NaScTiPbO6 (R3)
functional: DFT-PBEsol
elastic constant C44: 53.02 GPa
highest zone-centre vibration of the computed cell: 692.5 cm⁻¹
energy of mixing from NaScPb2O6 and NaScTi2O6 in the R3 structure: 7.282 meV/atom
Poisson's ratio (Hill average): 0.304
longitudinal speed of sound in a polycrystal: 6.134 km/s
transverse speed of sound in a polycrystal: 3.253 km/s

tetragonal ordered In<sub>0.6</sub>Ga<sub>0.4</sub>P<sub>0.8</sub>As<sub>0.2</sub> (I-4m2)
functional: PET-OMAD-S+D3(BJ) (machine-learned potential)
elastic constant C44: 42.37 GPa
Poisson's ratio (Hill average): 0.305
Vickers hardness (empirical estimate): 4.920 GPa
longitudinal speed of sound in a polycrystal: 4.854 km/s
transverse speed of sound in a polycrystal: 2.573 km/s
elastic Debye temperature: 300.9 K

tetragonal ordered NaIn<sub>0.5</sub>Ga<sub>0.5</sub>Te<sub>2</sub> (I-42m)
functional: DFT-PBEsol
elastic constant C44: -0.44 GPa

cubic Mo<sub>2</sub>TaTi (F-43m)
functional: DFT-PBEsol
elastic constant C44: 58.31 GPa
Poisson's ratio (Hill average): 0.359
longitudinal speed of sound in a polycrystal: 5.284 km/s
transverse speed of sound in a polycrystal: 2.478 km/s
elastic Debye temperature: 330.7 K